Computed values

Q: What does r2SCAN give for Y3HfN4 (space group Cmmm)?
A: The molar heat capacity at constant volume at 50 K is 22.4 J/(mol K), the molar heat capacity at constant volume at 100 K is 68.0 J/(mol K), the molar heat capacity at constant volume at 200 K is 132.8 J/(mol K), the molar heat capacity at constant volume at 298 K is 162.4 J/(mol K), the molar heat capacity at constant volume at 600 K is 188.8 J/(mol K) and the molar heat capacity at constant volume at 1000 K is 195.2 J/(mol K).

Q: What does r2SCAN give for ordered Fe3Ge0.5Si0.5 (space group P4/mmm)?
A: The molar heat capacity at constant volume at 50 K is 13.6 J/(mol K), the molar heat capacity at constant volume at 100 K is 48.4 J/(mol K), the molar heat capacity at constant volume at 200 K is 80.8 J/(mol K), the molar heat capacity at constant volume at 298 K is 90.4 J/(mol K), the molar heat capacity at constant volume at 600 K is 97.2 J/(mol K) and the molar heat capacity at constant volume at 1000 K is 98.8 J/(mol K).